Simulation summary

Crystal; Space group; Method; Result; experimental value
La2Ga3Al3; P-6m2; r2SCAN meta-GGA; "energy above hull 43 meV/atom; cohesive energy 3.97 eV/atom; states at Fermi level 0.31 per eV per atom; unenhanced Sommerfeld coefficient 5.92 mJ/(mol K²); density 5.38 g/cm³"; -
arsenic pentoxide (As2O5); P2_12_12_1; r2SCAN meta-GGA; "vibrational entropy (50 K) 5.6 J/(mol K); vibrational entropy (100 K) 22.4 J/(mol K); vibrational entropy (200 K) 65.8 J/(mol K); vibrational entropy (298 K) 107.8 J/(mol K); vibrational entropy (600 K) 204.4 J/(mol K); vibrational entropy (1000 K) 287.0 J/(mol K)"; standard entropy 105.4 J/(mol K)